## Zr₃Os on a-ZrO₂
r²SCAN with HSE06 band edges results
remark: a learned potential made the glass; doubtful
p-type barrier height: 4.219 eV

## Al on a-SiO₂
r²SCAN with HSE06 band edges results
remark: a learned potential made the glass; doubtful
p-type barrier height: 5.33 eV

## crystalline Tc on a-Al₂O₃, with 4.5 O/nm² at the interface
r²SCAN with HSE06 band edges results
remark: a learned potential made the glass; doubtful
p-type barrier height: 3.672 eV

## crystalline CdNb on a-Al₂O₃
r²SCAN with HSE06 band edges results
remark: a learned potential made the glass; doubtful
p-type barrier height: 4.485 eV